Computed values

Q: What does r²SCAN+rVV10 give for YScTe3(001) (P21/m, No. 11) (top layer Te, then Y, from the bulk band edges)?
A: The E_vac − E_CBM is 5.82 eV.